| formula | method | remark | result |
|---|---|---|---|
| amorphous Ge35Sb24Te29S12 | r²SCAN+rVV10 | a learned potential made the glass; this method failed its lab check; its conductivities tend to be low | k_AF (T = 100 K) 0.144 W/m-K; k_AF (T = 150 K) 0.151 W/m-K; k_AF (T = 200 K) 0.154 W/m-K; k_AF (T = 250 K) 0.155 W/m-K; k_AF (T = 400 K) 0.157 W/m-K; k_AF (T = 500 K) 0.157 W/m-K |
| amorphous hafnium aluminum strontium oxynitride (Al/(Hf+Al+Sr) = 0.23, Sr/(Hf+Al+Sr) = 0.23, N/(N+O) = 0.5) | r²SCAN+rVV10 | a learned potential made the glass; this method failed its lab check; its conductivities tend to be low | k_AF (T = 100 K) 0.344 W/m-K; k_AF (T = 150 K) 0.451 W/m-K; k_AF (T = 200 K) 0.533 W/m-K; k_AF (T = 250 K) 0.595 W/m-K; k_AF (T = 400 K) 0.699 W/m-K; k_AF (T = 500 K) 0.733 W/m-K |
| amorphous silicon magnesium oxynitride (Mg/(Si+Mg) = 0.3, N/(N+O) = 0.6) | r²SCAN+rVV10 | a learned potential made the glass; this method failed its lab check; its conductivities tend to be low | k_AF (T = 600 K) 1.53 W/m-K |
| amorphous aluminum lanthanum oxynitride (La/(Al+La) = 0.05, N/(N+O) = 0.5) | r²SCAN+rVV10 | a learned potential made the glass; this method failed its lab check; its conductivities tend to be low | k_AF (T = 100 K) 0.496 W/m-K; k_AF (T = 150 K) 0.821 W/m-K; k_AF (T = 200 K) 1.07 W/m-K; k_AF (T = 250 K) 1.26 W/m-K; k_AF (T = 400 K) 1.57 W/m-K; k_AF (T = 500 K) 1.67 W/m-K |
| amorphous Ge0.28Te0.17Se0.55 | r²SCAN+rVV10 | a learned potential made the glass; this method failed its lab check; its conductivities tend to be low | k_AF (T = 600 K) 0.140 W/m-K |
| amorphous Hf67Al27Zr6 oxide | r²SCAN+rVV10 | a learned potential made the glass; this method failed its lab check; its conductivities tend to be low | k_AF (T = 600 K) 1.06 W/m-K |
| amorphous Sb0.32Se0.68 | r²SCAN+rVV10 | this method failed its lab check; its conductivities tend to be low | k_AF (T = 600 K) 0.165 W/m-K |
| amorphous As0.07Se0.6S0.33 | r²SCAN+rVV10 | a learned potential made the glass; this method failed its lab check; its conductivities tend to be low | k_AF (T = 100 K) 0.113 W/m-K; k_AF (T = 150 K) 0.118 W/m-K; k_AF (T = 200 K) 0.120 W/m-K; k_AF (T = 250 K) 0.121 W/m-K; k_AF (T = 400 K) 0.122 W/m-K; k_AF (T = 500 K) 0.122 W/m-K |
| amorphous Sn49Zn26Al18In7 oxide | r²SCAN+rVV10 | a learned potential made the glass; this method failed its lab check; its conductivities tend to be low | k_AF (T = 100 K) 0.422 W/m-K; k_AF (T = 150 K) 0.572 W/m-K; k_AF (T = 200 K) 0.678 W/m-K; k_AF (T = 250 K) 0.753 W/m-K; k_AF (T = 400 K) 0.873 W/m-K; k_AF (T = 500 K) 0.909 W/m-K |
| glassy HfSiAlOx (Hf:Si:Al = 53:24:23) | r²SCAN+rVV10 | a learned potential made the glass; this method failed its lab check; its conductivities tend to be low | k_AF (T = 600 K) 0.885 W/m-K |
| amorphous Sn0.12Ge0.22Te0.66 | r²SCAN+rVV10 | a learned potential made the glass; this method failed its lab check; its conductivities tend to be low | k_AF (T = 600 K) 0.150 W/m-K |
| amorphous Li2O–GeO2 (20 mol% Li2O, 80 mol% GeO2) | r²SCAN+rVV10 | a learned potential made the glass; this method failed its lab check; its conductivities tend to be low | k_AF (T = 600 K) 0.855 W/m-K |
| amorphous Ga0.5Zn0.5O1.25 | r²SCAN+rVV10 | a learned potential made the glass; this method failed its lab check; its conductivities tend to be low | k_AF (T = 100 K) 0.471 W/m-K; k_AF (T = 150 K) 0.606 W/m-K; k_AF (T = 200 K) 0.695 W/m-K; k_AF (T = 250 K) 0.756 W/m-K; k_AF (T = 400 K) 0.850 W/m-K; k_AF (T = 500 K) 0.879 W/m-K |
| amorphous Ge0.13Sb0.57Se0.3 | r²SCAN+rVV10 | a learned potential made the glass; this method failed its lab check; its conductivities tend to be low | k_AF (T = 100 K) 0.151 W/m-K; k_AF (T = 150 K) 0.158 W/m-K; k_AF (T = 200 K) 0.161 W/m-K; k_AF (T = 250 K) 0.162 W/m-K; k_AF (T = 400 K) 0.163 W/m-K; k_AF (T = 500 K) 0.164 W/m-K |
| amorphous Ge0.24Te0.44S0.32 | r²SCAN+rVV10 | a learned potential made the glass; the alloy has partly unmixed; this method failed its lab check; its conductivities tend to be low | k_AF (T = 600 K) 0.135 W/m-K |
| amorphous Ge0.43Si0.2Se0.37 | r²SCAN+rVV10 | a learned potential made the glass; this method failed its lab check; its conductivities tend to be low | k_AF (T = 100 K) 0.193 W/m-K; k_AF (T = 150 K) 0.212 W/m-K; k_AF (T = 200 K) 0.220 W/m-K; k_AF (T = 250 K) 0.224 W/m-K; k_AF (T = 400 K) 0.230 W/m-K; k_AF (T = 500 K) 0.231 W/m-K |
| amorphous Zn0.32Al0.31In0.28Sn0.09O1.38 | r²SCAN+rVV10 | a learned potential made the glass; this method failed its lab check; its conductivities tend to be low | k_AF (T = 100 K) 0.399 W/m-K; k_AF (T = 150 K) 0.534 W/m-K; k_AF (T = 200 K) 0.629 W/m-K; k_AF (T = 250 K) 0.697 W/m-K; k_AF (T = 400 K) 0.804 W/m-K; k_AF (T = 500 K) 0.837 W/m-K |
| amorphous Al85W15 oxide | r²SCAN+rVV10 | a learned potential made the glass; this method failed its lab check; its conductivities tend to be low | k_AF (T = 100 K) 0.419 W/m-K; k_AF (T = 150 K) 0.657 W/m-K; k_AF (T = 200 K) 0.841 W/m-K; k_AF (T = 250 K) 0.977 W/m-K; k_AF (T = 400 K) 1.21 W/m-K; k_AF (T = 500 K) 1.29 W/m-K |
| amorphous Si-N-C (34 at.% N and 20 at.% C, balance Si, 2.993 g/cm3) | r²SCAN+rVV10 | a learned potential made the glass; this method failed its lab check; its conductivities tend to be low | k_AF (T = 100 K) 0.545 W/m-K; k_AF (T = 150 K) 0.895 W/m-K; k_AF (T = 200 K) 1.16 W/m-K; k_AF (T = 250 K) 1.35 W/m-K; k_AF (T = 400 K) 1.68 W/m-K; k_AF (T = 500 K) 1.79 W/m-K |
| amorphous Zn0.67In0.33Ox | r²SCAN+rVV10 | a learned potential made the glass; this method failed its lab check; its conductivities tend to be low | k_AF (T = 600 K) 0.873 W/m-K |
| amorphous Ga0.19Ge0.14Te0.67 | r²SCAN+rVV10 | a learned potential made the glass; this method failed its lab check; its conductivities tend to be low | k_AF (T = 100 K) 0.128 W/m-K; k_AF (T = 150 K) 0.133 W/m-K; k_AF (T = 200 K) 0.135 W/m-K; k_AF (T = 250 K) 0.136 W/m-K; k_AF (T = 400 K) 0.137 W/m-K; k_AF (T = 500 K) 0.137 W/m-K |
| amorphous B0.67Ca0.33O1.34 | r²SCAN+rVV10 | a learned potential made the glass; this method failed its lab check; its conductivities tend to be low | k_AF (T = 100 K) 0.415 W/m-K; k_AF (T = 150 K) 0.547 W/m-K; k_AF (T = 200 K) 0.631 W/m-K; k_AF (T = 250 K) 0.692 W/m-K; k_AF (T = 400 K) 0.808 W/m-K; k_AF (T = 500 K) 0.856 W/m-K |
| amorphous Si-N (34 at.% N, balance Si, 2.551 g/cm3) | r²SCAN+rVV10 | a learned potential made the glass; this method failed its lab check; its conductivities tend to be low | k_AF (T = 100 K) 0.431 W/m-K; k_AF (T = 150 K) 0.628 W/m-K; k_AF (T = 200 K) 0.757 W/m-K; k_AF (T = 250 K) 0.842 W/m-K; k_AF (T = 400 K) 0.968 W/m-K; k_AF (T = 500 K) 1.01 W/m-K |
| amorphous Si-C (16 at.% C, balance Si, 2.512 g/cm3) | r²SCAN+rVV10 | a learned potential made the glass; this method failed its lab check; its conductivities tend to be low | k_AF (T = 100 K) 0.414 W/m-K; k_AF (T = 150 K) 0.574 W/m-K; k_AF (T = 200 K) 0.670 W/m-K; k_AF (T = 250 K) 0.729 W/m-K; k_AF (T = 400 K) 0.808 W/m-K; k_AF (T = 500 K) 0.830 W/m-K |